{"formula": "(010)-oriented monoclinic AlCuSSe surface", "sg": "Cc, #9", "case": "15.3 Å thick film", "xc": "HISS", "calculated minimum direct energy gap [eV]": 3.433}
{"formula": "orthorhombic MnVNb", "sg": "Imma, #74", "xc": "r2SCAN", "average Bader volume per Nb atom [Å^3]": 16.1, "average Bader volume per V atom [Å^3]": 12.4, "average Bader volume per Mn atom [Å^3]": 14.9}
{"formula": "monazite-type SrSeO4", "experimental value": "formation enthalpy -1143 kJ/mol (298 K)", "xc": "PBE", "E_f [eV per atom]": -1.7}
{"formula": "orthorhombic Sn2NiMg", "sg": "Cmmm, #65", "case": "Pd substituting for Ni (Pd_Ni), substitution level 1/9", "xc": "HSE06", "electronic DOS in a window of about ±0.4 eV centered on the Fermi energy [states/eV per atom]": 0.278}
{"formula": "trigonal YCaCsBr6", "sg": "P-31c, #163", "xc": "r2SCAN+rVV10", "nearest-neighbour bond length d(Y–Br) [Å]": 2.80, "nearest-neighbour bond length d(Ca–Br) [Å]": 2.88, "nearest-neighbour bond length d(Cs–Br) [Å]": 3.56}
{"formula": "rhombohedral Pt2RbS3", "sg": "R-3m, #166", "xc": "r2SCAN", "maximum phonon wavenumber [cm⁻¹]": 366, "⟨ω_ph⟩ [cm⁻¹]": 202, "Debye temperature from the mean phonon frequency [K]": 387, "max. phononic bandgap width [cm⁻¹]": 83, "zero-point vibrational energy [meV/atom]": 37.5, "c_v at 298 K [J/(g K)]": 0.237}
{"formula": "HfIrAl5", "sg": "P4/mmm", "xc": "r2SCAN", "ρλ product along the least favorable axis [×10⁻¹⁶ Ω m²]": 22.9}
{"formula": "monoclinic C4H6O4", "sg": "P21/c, #14", "xc": "r2SCAN+rVV10", "maximum phonon wavenumber [cm⁻¹]": 3097, "highest long-wavelength LO phonon frequency ω_LO [cm⁻¹]": 3097, "⟨ω_ph⟩ [cm⁻¹]": 1122, "Debye temperature from the mean phonon frequency [K]": 2152, "max. phononic bandgap width [cm⁻¹]": 1104, "zero-point vibrational energy [meV/atom]": 208.6}
{"formula": "Y2FeGa8", "sg": "P4/mmm", "xc": "r2SCAN with spin–orbit coupling", "orbital moment of Fe for a-axis magnetisation [μB]": 0.058}
{"formula": "monoclinic MnZn3F8", "sg": "Cm, #8", "xc": "r2SCAN+U", "conduction-band effective mass at 9° from the normal to the (001) plane [m_e]": 0.51, "electron effective mass perpendicular to that direction [m_e]": 0.52}
{"formula": "BaSF", "sg": "C2/m", "case": "O on F's site", "xc": "r2SCAN with HSE06 band edges", "remark": "further charges may be stable", "PL FWHM (300 K, electron capture, initial charge 0) [eV]": 0.48}
{"formula": "hexagonal ZnRh6As4", "sg": "P-6m2, #187", "xc": "r2SCAN", "orbital-resolved DOS at E_F for Rh 4d (eV⁻¹ per Rh atom)": 0.48, "orbital-resolved DOS at E_F for Zn 3d (eV⁻¹ per Zn atom)": 0.005, "orbital-resolved DOS at E_F for As 4s (eV⁻¹ per As atom)": 0.059, "orbital-resolved DOS at E_F for As 4p (eV⁻¹ per As atom)": 0.20}
{"formula": "trigonal Ga6In2N7As", "sg": "P3m1, #156", "case": "neutral In-site vacancy (V_In) (site 1 of 2), periodic cell with 48 atoms", "xc": "PBEsol", "remark": "doubtful: the moment doesn't fit the electron count, so bands are partly filled on this k-mesh", "total magnetic moment per cell [μB]": 1.583, "largest on-site spin moment [μB]": 0.340}
{"formula": "Ge/Al0.6875Ga0.3125As0.6875P0.3125 on Ge(110)", "xc": "HSE06 with spin–orbit coupling", "hole barrier from Ge into Al0.6875Ga0.3125As0.6875P0.3125 [eV]": 1.158, "calculated E_g(Ge) [eV]": 0.716, "calculated E_g(Al0.6875Ga0.3125As0.6875P0.3125) [eV]": 1.962}
{"formula": "NiZnBi", "sg": "P21/m", "xc": "r2SCAN", "number of electrons in occupied 3d states per Ni atom": 9.0, "occupied Ni 3d band center relative to the Fermi level [eV]": -1.77, "number of electrons in occupied 3d states per Zn atom": 10, "occupied Zn 3d band center relative to the Fermi level [eV]": -7.41, "number of electrons in occupied 6s states per Bi atom": 1.9, "occupied Bi 6s band center relative to the Fermi level [eV]": -11.11}
{"formula": "orthorhombic SnMn2", "sg": "Pnma, #62", "xc": "r2SCAN", "density of states at the Fermi level with spin-orbit coupling [per eV per atom]": 0.68}